Computed values

ordered GeTe0.75Se0.25 (space group #160) was studied in r2SCAN+rVV10, where its electron density of states mass equals 0.84 m_e, its effective density of conduction states at 300 K equals 1.9e+19 per cm³, its distance to the next conduction band equals 0.24 eV, its hole mass equals 0.20 m_e, its hole density of states mass equals 0.77 m_e and its effective density of valence states at 300 K equals 1.7e+19 per cm³.